DFT results

## Ca3Mg7Sn4 (C2/m)
r2SCAN results
Re εr at 633 nm wavelength: 6.6
Im(ε) at 633 nm: 25

## intermetallic Y₈IrAg₂ (C2/m, #12)
r2SCAN results
C44: 30.8 GPa
C55: 13.3 GPa
C66: 33.2 GPa
C15: -5.1 GPa
C25: 1.3 GPa
C35: -5.4 GPa

## intermetallic NiPd₂Zn₅ (I4/mmm, #139)
r2SCAN results
abs. cross section per particle volume (small sphere in water, 400–700 nm): 24 μm²/μm³
abs. cross section per particle volume (small sphere in water, 700–1350 nm): 3.9 μm²/μm³

## Ti₄GeN₂ (Cmcm, #63)
r2SCAN results
DOS at EF: 0.46 per eV per atom

## HfNbCSn (P-3m1), neutral C vacancy (next to 6 Hf), 32-atom cell, from the pure elements
r2SCAN results
formation energy E_f: 3.52 eV

## Hf4Co2In3Ga2 (P2/m), (100) surface
RPBE results
ΔE_N (RPBE): -1.16 eV

## NaCu₂PSe₂S₂ (Fmm2, #42)
HSE06 results
V/N: 20.9 A^3/atom

## intermetallic Fe₃Al₁₃ (R3c, #161)
r2SCAN results
PDOS(EF) of iron 3d orbitals per eV per atom of Fe: 0.87
PDOS(EF) of aluminum 3p orbitals per eV per atom of Al: 0.21

## Ba3Zn4Ga4 (Immm)
r2SCAN results
plasma frequency: 3.48 eV
root-mean-square Fermi velocity: 4.28 ×10⁵ m/s
λ × ρ0: 18.3 ×10⁻¹⁶ Ω m²
ωp,min: 3.09 eV
maximum plasma frequency: 3.86 eV
ρλ along the most favorable axis: 14.6 ×10⁻¹⁶ Ω m²

## KCuO2 (Cmcm)
r2SCAN results
E_form: -1.16 eV/atom

## intermetallic In₅Ga₄Sn (Cm, #8)
r2SCAN results
C46: -9.3 GPa

## melt-quenched amorphous As₂₉Ga₈Se₅₈Si₅
a learned potential results
mass density (ρ): 4.171 g/cm^3
number of atoms per unit volume: 33.712 atoms/nm³
average coordination number: 2.612

## Pa-3 RuTe2(111) on R-3c Al2O3(0001)
r²SCAN+rVV10 results
ideal work of separation: 0.58 J m⁻²
smallest cross-interface atomic separation: 2.79 Å
interface dipole: -1.06 eV

## Tc₃Si (technetium silicide) (Immm, #71)
r2SCAN results
calculated density: 9.90 g/cm^3
E_hull (compound itself excluded from the hull): 32 meV/atom
cohesive energy (E_coh): 6.15 eV/atom
DOS(EF): 0.63 per eV per atom
lab value: Tc3Si (phase not stated): density = 9.822 g/cm³ (X-ray)

## intermetallic MnFe₄Pt₃Pd₄ (Pmmm, #47)
r2SCAN results
remark: not the ground state
N(E) within ~0.4 eV of EF: 0.640 states/eV per atom
spin polarization near EF: -53.31 %
G_Hill: 70.30 GPa
aggregate Young's modulus Y (VRH): 187.7 GPa
largest local magnetic moment (spin contribution): 4.114 μ_B
ν (Hill average): 0.335

## BiFe(BO₃)₂ (R-3, #148)
r²SCAN+U results
number of electrons in occupied 2p states per B atom: 1.0
occupied B 2p band center relative to the valence band maximum: -5.07 eV
number of electrons in occupied 2p states per O atom: 5.0
occupied O 2p band center relative to the valence band maximum: -3.53 eV

## TiCr₂ on InP(100)
r²SCAN with HSE06 band edges results
remark: this method failed its lab check
n-type barrier height: 0.32 eV
p-type barrier height: 1.01 eV

## intermetallic La₃Au₄Ga₄ (Immm, #71)
r2SCAN results
PDOS(EF) of lanthanum 5d orbitals per eV per atom of La: 0.91
PDOS(EF) of lanthanum 4f orbitals per eV per atom of La: 0.13
PDOS(EF) of gold 5d orbitals per eV per atom of Au: 0.10
PDOS(EF) of gallium 4s orbitals per eV per atom of Ga: 0.032
PDOS(EF) of gallium 4p orbitals per eV per atom of Ga: 0.63

## intermetallic BaZnGa₃ (I4mm, #107)
r2SCAN results
unscreened Drude plasma frequency ħω_p: 5.49 eV
minimum principal-axis bare plasma energy ħω_p,min: 4.32 eV
first (lowest) plasmon energy: 11.52 eV
Q_LSP (−ε′/ε″) at 633 nm: 0.17
solar absorptance at zero transmittance: 39 %
visible light transmittance of a 10 nm film: 23 %

## intermetallic Hf₂ZrTaCo₈ (R3m, #160)
r²SCAN+SOC results
spin-only magnetisation: 0.64 T

## amorphous In79Sn12Al9 oxide
r²SCAN with HSE06's shift results
remark: a learned potential made the glass
n(633 nm): 2.095

## La₃CuSiS₇ (P6₃, #173), self-trapped hole (STH)
r2SCAN results
energy gain of the trapped state over the delocalized state: 0.19 eV
energy level above the valence band maximum: 0.51 eV
strain energy of the distorted lattice: 0.32 eV
activation energy for hopping: 0.04 eV

## BaSnO₂ (barium tin oxide) (P2₁/c, #14)
r²SCAN shifted to the HSE06 gap results
refractive index in the long-wavelength limit: 2.23
ion-clamped dielectric constant: 4.97
refractive index n (λ = 589 nm): 2.44
optical birefringence (λ → ∞): 0.092
589 nm birefringence: 0.284
absorption threshold for vertical transitions at α = 1 μm⁻¹: 2.26 eV

## KTlBiF6 (Pc)
r2SCAN results
total magnetic moment per atom: 0.00 μB per atom